Simulation summary

At the r2SCAN with HSE06's edges level, Sc6Al2N [Fm-3m] (partner: GaN(10-10)) shows a Schottky barrier for electrons against GaN(10−10) by r2SCAN with HSE06's edges of 1.33 eV and a Schottky barrier for holes against GaN(10−10) by r2SCAN with HSE06's edges of 1.86 eV.